CrNa2KH6 (space group P21/c, No. 14) was studied in r2SCAN, where its hole effective mass along b equals 25 m_e.